Computed values

r2SCAN+rVV10 gives monoclinic Sr$_{2}$Mg$_{2}$Sb$_{3}$ (C2/m) a unit-cell volume of 870.5 Å³, a number of formula units Z of 4 and a volume per atom of 31.09 Å³.

r2SCAN+rVV10 predicts that monoclinic YGaI$_{4}$ (C2/m) has a unit-cell volume of 478.8 Å³ and a number of atoms in the cell of 12.

LDA gives KYIn2I3Cl3 (P1) (remark: doubtful: it relaxed to a cell whose proportions differ from the given one's by over 8%) a unit cell volume of 340.2 Å³ and a number of formula units Z of 1.

LDA predicts that cubic Li$_{2}$AgBi (Fm-3m) has a unit-cell volume of 273.1 Å³, a number of formula units Z of 4 and a volume per atom of 17.07 Å³.

PBEsol gives triclinic ZnInGaSe$_{2}$STe (P1) a unit cell volume of 182.4 Å³ and a number of formula units Z of 1.

r2SCAN predicts that trigonal PdTe$_{5}$ (P-3m1) has a unit cell volume (6 atoms) of 172.0 Å³.

r2SCAN gives ZnCdGe2As4 (I-4) a unit cell volume (16 atoms) of 382.2 Å³.

PBEsol gives orthorhombic ThFe$_{2}$SiC (Cmcm) a conventional cell volume of 273.6 Å³ and a number of formula units Z of 4.

PET-OMAD-S (machine-learned potential) gives tetragonal CuCd$_{2}$GaS$_{4}$ (I-4) a unit-cell volume of 339.8 Å³, a number of atoms in the cell of 16 and a volume per atom of 21.24 Å³.

PBEsol predicts that orthorhombic TiNbGe$_{4}$ (F222) has a cell volume V of 376.4 Å³ and a number of atoms in the cell of 24.

MACE-MPA-0 (machine-learned potential) predicts that B20 nickel monosilicide has a volume of the unit cell (8 atoms) of 89.61 Å³.

r2SCAN+D3(BJ) gives RbScF2BrCl (I4/mmm) a unit cell volume of 576.2 Å³ and a number of atoms in the cell of 24.

BLYP predicts that cubic LiHfRhPb (F-43m) has a cell volume V (16 atoms) of 292.9 Å³.

PET-MAD-S 1.6 (machine-learned potential) gives tetragonal YNbO$_{4}$ (yttrium niobate) (P-4m2) a volume of the conventional unit cell of 68.39 Å³, a number of atoms in the cell of 6 and a volume per atom of 11.40 Å³.

r2SCAN gives rhombohedral LiHfNS (R-3m) a unit-cell volume (hexagonal axes) of 338.4 Å³ and a number of atoms in the cell of 24.

r2SCAN+rVV10 predicts that monoclinic KTmZrSe$_{4}$ (P2/c) has a conventional cell volume (14 atoms) of 418.3 Å³.

r2SCAN predicts that rhombohedral ZrTiSi (R3m) has a volume of the unit cell (hexagonal axes) of 176.2 Å³, a number of atoms in the cell of 9 and a volume per atom of 19.58 Å³.

PBE gives tetragonal BaAl$_{2}$Te$_{4}$ (P4/nbm) a unit cell volume of 508.5 Å³ and a number of formula units Z of 2.

LDA predicts that rhombohedral Hf$_{2}$CN (R-3m) has a conventional cell volume (hexagonal axes, 12 atoms) of 139.1 Å³.

r2SCAN predicts that Sr4Fe4O11 (Cmmm) has a conventional cell volume of 458.3 Å³ and a number of formula units Z of 2.

r2SCAN predicts that tetragonal Zn$_{8}$Ga$_{4}$TaSb$_{3}$N$_{16}$ (P-4) has a unit cell volume of 397.8 Å³, a number of atoms in the cell of 32 and a volume per atom of 12.43 Å³.

r2SCAN+rVV10 predicts that tetragonal LaCuSiTe$_{4}$ (P4/nbm) has a cell volume V (Z = 2) of 421.8 Å³.

r2SCAN predicts that CsCl-type cesium fluoride has a cell volume of 48.08 Å³ and a number of atoms in the cell of 2.

r2SCAN gives tetragonal NbPd$_{15}$Zn$_{4}$ (P4/mmm) a cell volume V of 293.8 Å³, a number of atoms in the cell of 20 and a volume per atom of 14.69 Å³.